DFT results

formula & symmetry & theory & remark & result \\
\hline
tetragonal NdMn$_{2}$Ge$_{2}$ & I4/mmm, no. 139 & DFT-r2SCAN & - & cell volume 190.1 Å³; number of atoms in the cell 10 \\
orthorhombic Ti$_{3}$AlP & Cmcm, no. 63 & BEEF-vdW & - & cell volume (20 atoms) 336.5 Å³ \\
DyVO4 & I41/a & DFT-r2SCAN & - & cell volume 284.2 Å³; number of formula units Z 4; volume per atom 11.84 Å³ \\
tetragonal Na$_{2}$MgTiS$_{4}$ & I-4, no. 82 & r2SCAN+rVV10 & - & cell volume 393.0 Å³; number of formula units Z 2 \\
tetragonal LaOI & P4/nmm, no. 129 & vdW-DF3-opt2 & - & cell volume 155.2 Å³; number of formula units Z 2 \\
tetragonal LiBiTi$_{2}$O$_{6}$ & P4/mmm, no. 123 & DFT-r2SCAN & - & cell volume (10 atoms) 114.9 Å³ \\
orthorhombic CaMo$_{2}$O$_{4}$ & Pnma, no. 62 & r2SCAN+U & - & cell volume (Z = 4) 334.0 Å³ \\
tetragonal Rb$_{2}$CrCl$_{4}$ & I4/mmm, no. 139 & DFT-r2SCAN & - & cell volume 403.9 Å³; number of formula units Z 2 \\
tetragonal BaAl$_{2}$SnO$_{6}$ & I-42m, no. 121 & rigid-ion Morse (force field) & - & cell volume (20 atoms) 218.8 Å³ \\
orthorhombic TeSeO$_{4}$ & Pmc2$_{1}$, no. 26 & HSE06+D3 & - & cell volume 181.0 Å³; number of formula units Z 2 \\
Pb3CdSnTe5 & Cm & DFT-PBEsol & doubtful: it relaxed to a cell whose proportions differ from the given one's by over 8% & cell volume 631.3 Å³; number of atoms in the cell 20; volume per atom 31.56 Å³ \\
monoclinic LiBeN & P2$_{1}$/c, no. 14 & SevenNet-l3i5+D3(BJ) (machine-learned potential) & - & cell volume (Z = 4) 98.19 Å³ \\
SnGeAs2 & I-42d & PET-MAD-S 1.6 (machine-learned potential) & doubtful: it relaxed to a cell whose proportions differ from the given one's by over 8% & cell volume 409.8 Å³; number of formula units Z 4 \\
hexagonal Li$_{2}$CrP$_{2}$ & P6$_{3}$/mmc, no. 194 & DFT-r2SCAN & - & cell volume (10 atoms) 146.3 Å³ \\
monoclinic Ba$_{2}$Mg$_{2}$SeS$_{3}$ & Cm, no. 8 & r2SCAN+rVV10 & - & cell volume (16 atoms) 426.9 Å³ \\
MgCu3ZnIn & R3m & DFT-r2SCAN & - & cell volume (hexagonal axes, Z = 3) 261.7 Å³ \\